Simulation summary

compound  symmetry  theory  result
Fe₆Ga₂C  P4/mmm  DFT-r2SCAN  shortest Fe–C bond length 1.93 Å; smallest iron–iron separation d_min 2.49 Å; shortest Fe–Ga bond length 2.59 Å
NpO₂I  P2₁/m  r2SCAN+rVV10  shortest Np–O bond length 2.03 Å; shortest Np–I bond length 3.15 Å